First-principles data

With PBE+D3(BJ), we obtain for Sn2GeS2Se4 [Cm, No. 8] a cell volume V (Z = 2) of 421.1 Å³.